Task: estimate the r2SCAN meta-GGA result for lanthanum zirconium palladium antimonide (LaZrPd₂Sb₂) (P3̄m1, trigonal).
Answer: cell volume per atom 22.7 Å³ per atom

Task: estimate the DFT (PBEsol) result for barium platinum hydride (Ba₂PtH₄) (I4/mmm, tetragonal).
Answer: calculated smallest valence-to-conduction band gap at the same k-point 1.799 eV

Q: What does r2SCAN meta-GGA give for NbV2O6 (P42/mnm)?
A: The energy of the lowest non-altermagnetic order relative to the lowest altermagnetic order is -19.5 meV per magnetic atom.

Task: estimate the r2SCAN+rVV10 result for C₁₉H₃₁ClN₂O (P1, triclinic).
Answer: magnitude of e²qQ/h at the Cl site 4.46 MHz and maximum chlorine nuclear quadrupole resonance (NQR) frequency 2.56 MHz